Calculated properties

Pb solute in Pt at 750 K; r2SCAN; strongest segregation energy -1.03 eV; solute-induced volume change ΔV per solute atom 6.91 Å³